Calculated properties

With HSEsol, we obtain for cubic RbAg4Br5 (F-43m, cubic) a magnetic moment of 0.00 μB/atom. With PBE, we obtain for rock-salt strontium monoselenide (Fm-3m, cubic) (-2.4% uniaxial strain along [110]) (remark: doubtful) an electron effective mass of 0.38 m_e. With r2SCAN, we obtain for tetragonal LiBaN (P42/mmc, tetragonal) a volume of 20.6 Å³/atom. With PBE, we obtain for rhombohedral LaCoO2 (R-3m, rhombohedral) a magnetic moment of 0.00 μB/atom.